Task: estimate the r2SCAN+rVV10 result for Pd5Sn7 (I4mm).
Answer: unit cell volume (24 atoms) 498.4 Å³